First-principles data

| compound | space group | case | experiment | functional | remark | result |
|---|---|---|---|---|---|---|
| Ta₂Nb₃Mo₂ | #12 | - | - | DFT-r2SCAN | - | average Bader volume per Ta atom 17.5 Å³; average Bader volume per Nb atom 16.4 Å³; average Bader volume per Mo atom 18.4 Å³ |
| OsTc₇N₄ | #160 | - | - | DFT-r2SCAN | - | total magnetic moment per atom 0.00 μB per atom |
| Sc₂Ni₃PtGa₂ | #156 | - | - | DFT-r2SCAN | - | formation energy from the elements -0.71 eV per atom |
| V₃AsTe₃ | #176 | - | - | DFT-r2SCAN | - | average self-force constant of V 147 N/m; average self-force constant of As 154 N/m; average self-force constant of Te 119 N/m |
| GeO | Imm2 | - | - | r²SCAN+rVV10 | without LO-TO splitting | highest optical phonon frequency at Γ 643 cm-1 |
| CrTi₃Sn₂(PO₄)₆ | #146 | - | - | r²SCAN+U | - | 5p orbital population per Sn atom (occupied states) 0.9; occupied Sn 5p band centre relative to the VBM -5.58 eV; 3p orbital population per P atom (occupied states) 1.0; occupied P 3p band centre relative to the VBM -7.86 eV; 2p orbital population per O atom (occupied states) 5.0; occupied O 2p band centre relative to the VBM -5.66 eV |
| C8H5F | P21/c | - | - | DFT-HSE06 | - | theoretical direct gap Eg^dir 4.59 eV; theoretical band gap including spin-orbit coupling 4.51 eV |
| TiZn₃Ga₃ | #166 | - | - | DFT-r2SCAN | - | bulk modulus B0 92 GPa |
| In₆AlAs₆Sb | #160 | - | - | DFT-r2SCAN | - | lowest zone-centre optic mode frequency (negative when imaginary) 24.88 cm-1; κl,avg (300 K) 13.29 W m⁻¹ K⁻¹; phonon thermal conductivity perpendicular to the c-axis at 300 K 14.60 W m⁻¹ K⁻¹; phonon thermal conductivity along the c-axis at 300 K 10.68 W m⁻¹ K⁻¹; orientation-averaged phonon thermal conductivity at 300 K for isotopically pure material 13.32 W m⁻¹ K⁻¹ |
| ZnCr(BO₃)₂ | #148 | - | - | DFT-HSE06 | - | theoretical E_gap 1.79 eV |
| NiCoIr₂O₆ | #2 | - | - | r²SCAN+U | - | theoretical direct gap Eg^dir 0.47 eV |
| BiSb | #10 | - | - | r²SCAN+rVV10 | - | Vzz(Bi) -11.8 ×10²¹ V/m²; electric field gradient asymmetry η at the bismuth nucleus 0.40; magnitude of e²qQ/h at the Bi site 120 MHz; highest-frequency Bi NQR line 19.8 MHz; Vzz(Sb) -7.49 ×10²¹ V/m²; electric field gradient asymmetry η at the antimony nucleus 0.83 |
| K3WBr2Cl6 | C2/m | - | - | r²SCAN+U+rVV10 | - | Vzz(W) 29.4 ×10²¹ V/m²; electric field gradient asymmetry η at the tungsten nucleus 0.57; Vzz(Br) 4.02 ×10²¹ V/m²; electric field gradient asymmetry η at the bromine nucleus 0.06; magnitude of e²qQ/h at the Br site 30.0 MHz; highest-frequency Br NQR line 15.0 MHz |
| Pd₂AgAu₃In₃ | #189 | - | - | DFT-r2SCAN | - | absorption cross section per unit volume of a small sphere in water from 400 to 700 nm 24 μm²/μm³; absorption cross section per unit volume of a small sphere in water from 700 to 1350 nm 2.4 μm²/μm³ |
| K5AuP2 | P63/mmc | self-trapped electron | - | r²SCAN+rVV10 | no self-trapped carrier was found | self-trapping energy 0.00 eV |
| Ho3Cu4Sn4 | Immm | - | - | DFT-r2SCAN | - | formation energy from the elements -0.56 eV per atom |
| CrP | - | (100)-oriented film, film thickness ~9 Å | - | PBEsol+DMFT | - | maximum PM-phase persistent d-shell moment 3.595 Bohr magnetons; maximum instantaneous local moment of a d shell 3.808 Bohr magnetons |
| Mg₂Ga | #190 | - | density = 3.25 g/cm³ (single crystal, X-ray density) | DFT-r2SCAN | - | shear modulus μ 25.4 GPa; elastic modulus (E) 65.5 GPa; Poisson's ratio 0.29; mass density 3.33 g/cm3; hydrostatic bulk modulus 51.1 GPa; universal anisotropic index 0.36 |
| C₁₃H₉CoNO₅ | #15 | - | - | r²SCAN+rVV10 | - | average self-force constant of N 808 N/m; average self-force constant of H 230 N/m; average self-force constant of Co 194 N/m; average self-force constant of C 804 N/m; average self-force constant of O 398 N/m |
| HfIrRhNi | Pmmm | - | - | DFT-PBEsol | - | N(E) within ~0.2 eV of EF 0.886 states/eV per atom; average electron speed at the Fermi level 3.532 10⁵ m/s; isotropic shear modulus μ (Hill approximation) 123.0 GPa; modulus of elasticity (Hill average) 316.7 GPa; isotropically averaged Drude plasma energy 5.175 eV; (ρλ)_avg over directions 8.315 10⁻¹⁶ Ω m² |
| SrOF | #12 | - | - | SevenNet-0 (machine-learned potential) | - | bulk modulus B0 62 GPa |
| Mg₆FeVO₈ | #65 | - | - | r²SCAN+U | - | 3d orbital population per Fe atom (occupied states) 6.2; occupied Fe 3d band centre relative to the VBM -4.65 eV; 3d orbital population per V atom (occupied states) 3.6; occupied V 3d band centre relative to the VBM -1.30 eV; 2p orbital population per O atom (occupied states) 5.4; occupied O 2p band centre relative to the VBM -5.41 eV |
| MgCu2Zn2 | R-3m | - | - | DFT-r2SCAN | - | N(EF) 0.21 per eV per atom |
| K₂InNpBr₈ | #10 | - | - | r²SCAN+rVV10 | - | NN In–Br separation 2.58 Å; NN Np–Br separation 2.83 Å; NN K–Br separation 3.13 Å |